CuNbSe2 in P63mc was studied in r²SCAN, where its magnitude of C<sub>Q</sub>(Nb) equals 24.5 MHz and its highest-frequency Nb NQR line equals 4.09 MHz.
BaSrIrGe in R3m, no. 160 was studied in r²SCAN+rVV10, where its magnitude of C<sub>Q</sub>(Sr) equals 14.3 MHz, its highest-frequency Sr NQR line equals 2.38 MHz, its main component V<sub>zz</sub> of the EFG tensor at Ge equals 10.9 ×10²¹ V/m², its asymmetry parameter of the electric field gradient at Ge equals 0.00, its magnitude of C<sub>Q</sub>(Ge) equals 51.8 MHz and its highest-frequency Ge NQR line equals 8.63 MHz.
MnZrV2O6 in P1 was studied in r²SCAN+U, where its magnitude of C<sub>Q</sub>(Zr) equals 40.1 MHz and its highest-frequency Zr NQR line equals 12.0 MHz.
ordered K<sub>1.5</sub>Na<sub>0.5</sub>MgPb in Pm, no. 6 was studied in r²SCAN, where its magnitude of C<sub>Q</sub>(Mg) equals 17.6 MHz and its highest-frequency Mg NQR line equals 5.29 MHz.
Within r²SCAN, Bi<sub>2</sub>Ta<sub>6</sub>O<sub>19</sub> in P6<sub>3</sub>/mcm, no. 193 is found to have a magnitude of C<sub>Q</sub>(Ta) of 2008 MHz and a highest-frequency Ta NQR line of 425 MHz.
Within r²SCAN, Sr<sub>3</sub>In<sub>2</sub>Ge<sub>2</sub> in Immm, no. 71 is found to have a magnitude of C<sub>Q</sub>(Ge) of 24.1 MHz and a highest-frequency Ge NQR line of 4.02 MHz.
Ba<sub>4</sub>PdBi in C2/c, no. 15 was studied in r²SCAN, where its magnitude of C<sub>Q</sub>(Bi) equals 67.8 MHz and its highest-frequency Bi NQR line equals 10.7 MHz.
K2UO2Br4 in C2/m was studied in r²SCAN+rVV10, where its magnitude of C<sub>Q</sub>(Br) equals 93.1 MHz and its highest-frequency Br NQR line equals 49.7 MHz.
MgGeTeO<sub>6</sub> in P-31c, no. 163 was studied in r²SCAN, where its magnitude of C<sub>Q</sub>(Ge) equals 10.3 MHz, its highest-frequency Ge NQR line equals 1.72 MHz, its main component V<sub>zz</sub> of the EFG tensor at Te equals 4.23 ×10²¹ V/m², its asymmetry parameter of the electric field gradient at Te equals 0.00, its main component V<sub>zz</sub> of the EFG tensor at O equals -11.4 ×10²¹ V/m² and its asymmetry parameter of the electric field gradient at O equals 0.74.
Within r²SCAN, AlGe in P-1 is found to have a magnitude of C<sub>Q</sub>(Ge) of 51.6 MHz and a highest-frequency Ge NQR line of 8.42 MHz.
Within r²SCAN, LiLa<sub>2</sub>TaO<sub>6</sub> in P2<sub>1</sub>/c, no. 14 is found to have a magnitude of C<sub>Q</sub>(La) of 58.1 MHz, a highest-frequency La NQR line of 12.4 MHz, a main component V<sub>zz</sub> of the EFG tensor at Ta of -3.99 ×10²¹ V/m², an asymmetry parameter of the electric field gradient at Ta of 0.98, a magnitude of C<sub>Q</sub>(Ta) of 306 MHz and a highest-frequency Ta NQR line of 58.8 MHz.
Within r²SCAN, ScCu<sub>4</sub>ZnAl<sub>2</sub> in R-3m, no. 166 is found to have a magnitude of C<sub>Q</sub>(Zn) of 0.216 MHz, a highest-frequency Zn NQR line of 0.065 MHz, a main component V<sub>zz</sub> of the EFG tensor at Al of 1.73 ×10²¹ V/m², an asymmetry parameter of the electric field gradient at Al of 0.00, a magnitude of C<sub>Q</sub>(Al) of 6.12 MHz and a highest-frequency Al NQR line of 1.84 MHz.
Within r²SCAN, MgPt<sub>7</sub>Ge<sub>2</sub>Bi<sub>2</sub> in I4/mmm, no. 139 is found to have a magnitude of C<sub>Q</sub>(Ge) of 44.4 MHz, a highest-frequency Ge NQR line of 7.39 MHz, a main component V<sub>zz</sub> of the EFG tensor at Bi of -9.28 ×10²¹ V/m², an asymmetry parameter of the electric field gradient at Bi of 0.00, a magnitude of C<sub>Q</sub>(Bi) of 94.7 MHz and a highest-frequency Bi NQR line of 15.8 MHz.
ScZr<sub>4</sub>N<sub>5</sub> in I4/m, no. 87 was studied in r²SCAN, where its magnitude of C<sub>Q</sub>(Zr) equals 2.73 MHz and its highest-frequency Zr NQR line equals 0.774 MHz.
Within r²SCAN+U, Rb<sub>2</sub>Ni(H<sub>2</sub>P<sub>2</sub>O<sub>7</sub>)<sub>2</sub>·2H<sub>2</sub>O in P-1, no. 2 is found to have a magnitude of C<sub>Q</sub>(Ni) of 2.83 MHz and a highest-frequency Ni NQR line of 1.47 MHz.
Ba<sub>2</sub>ScBi<sub>2</sub> in Ibam, no. 72 was studied in r²SCAN+rVV10, where its magnitude of C<sub>Q</sub>(Sc) equals 14.5 MHz, its highest-frequency Sc NQR line equals 3.08 MHz, its main component V<sub>zz</sub> of the EFG tensor at Bi equals 18.9 ×10²¹ V/m², its asymmetry parameter of the electric field gradient at Bi equals 0.18, its magnitude of C<sub>Q</sub>(Bi) equals 192 MHz and its highest-frequency Bi NQR line equals 32.0 MHz.